According to r2SCAN+rVV10, ordered CsMg<sub>0.5</sub>Zn<sub>0.5</sub>As (space group Ibam) has a field gradient Vzz (Cs) of 1.70 ×10²¹ V/m², a field gradient's asymmetry (Cs) of 0.95, a quadrupole coupling size (Cs) of 0.141 MHz, a highest NQR line (Cs) of 0.027 MHz, a field gradient Vzz (Mg) of 0.67 ×10²¹ V/m² and a field gradient's asymmetry (Mg) of 0.62.

According to DFT-r2SCAN, AgCuSbS<sub>4</sub> (space group Imma) has a field gradient Vzz (Ag) of 2.71 ×10²¹ V/m², a field gradient's asymmetry (Ag) of 0.84, a field gradient Vzz (Cu) of -4.15 ×10²¹ V/m², a field gradient's asymmetry (Cu) of 0.06, a quadrupole coupling size (Cu) of 22.1 MHz and a highest NQR line (Cu) of 11.0 MHz.

At the DFT-r2SCAN level, Na5V2N5 (space group C2/m) shows a field gradient Vzz (V) of -4.94 ×10²¹ V/m², a field gradient's asymmetry (V) of 0.53, a quadrupole coupling size (V) of 6.21 MHz and a highest NQR line (V) of 1.29 MHz.

According to r2SCAN+rVV10, RbLaHgTe3 (space group Cmcm) has a field gradient Vzz (Rb) of 0.62 ×10²¹ V/m², a quadrupole coupling size (Rb) of 1.99 MHz, a highest NQR line (Rb) of 1.01 MHz and a field gradient Vzz (La) of 4.79 ×10²¹ V/m².